Simulation summary

Br5 In2 K3 (I4/mmm) by r²SCAN+SOC => directional harmonic mean hole mass ⟨1/mh*⟩⁻¹ 0.442 m0